{"formula": "VSn2S5Se", "sg": "P3m1", "xc": "PBEsol+DMFT", "electronic heat capacity coefficient γ [mJ/(mol K²)]": 53.325}
{"formula": "W3V", "sg": "Fm-3m", "xc": "PBEsol+DMFT", "electronic heat capacity coefficient γ [mJ/(mol K²)]": 4.428}
{"formula": "RuW3C2N2", "sg": "P3m1", "xc": "PBEsol+DMFT", "electronic heat capacity coefficient γ [mJ/(mol K²)]": 9.736}
{"formula": "Y3FeGa5", "sg": "P-62m, hexagonal", "xc": "PBEsol+DMFT", "electronic heat capacity coefficient γ [mJ/(mol K²)]": 44.829}
{"formula": "MoWIr4Si2", "sg": "P4/mmm", "xc": "PBEsol+DMFT", "electronic heat capacity coefficient γ [mJ/(mol K²)]": 5.840}
{"formula": "A15 V3Au", "sg": "Pm-3n, cubic", "case": "uniaxial strain ∥ [110]: -2%", "xc": "PBEsol+DMFT", "electronic heat capacity coefficient γ [mJ/(mol K²)]": 37.308}
{"formula": "CoNiCu", "sg": "P3m1, trigonal", "case": "pressurized to 8 GPa", "xc": "PBEsol+DMFT", "electronic heat capacity coefficient γ [mJ/(mol K²)]": 45.18}
{"formula": "Ta5Mn4Ni", "sg": "P4/mmm, tetragonal", "case": "+3% biaxial strain parallel to (001)", "xc": "PBEsol+DMFT", "electronic heat capacity coefficient γ [mJ/(mol K²)]": 17.39}
{"formula": "Ti4GeC2S", "sg": "Amm2, orthorhombic", "xc": "PBEsol+DMFT", "electronic heat capacity coefficient γ [mJ/(mol K²)]": 9.168}
{"formula": "Sc5FeAg4", "sg": "P4/mmm, tetragonal", "xc": "PBEsol+DMFT", "electronic heat capacity coefficient γ [mJ/(mol K²)]": 21.68}
{"formula": "SrV2O4", "sg": "Cmcm, orthorhombic", "case": "in the CaV2O4 lattice", "xc": "PBEsol+DMFT", "electronic heat capacity coefficient γ [mJ/(mol K²)]": 33.096}
{"formula": "Ti2Au2Al3Ga", "sg": "Fmmm", "xc": "PBEsol+DMFT", "electronic heat capacity coefficient γ [mJ/(mol K²)]": 10.256}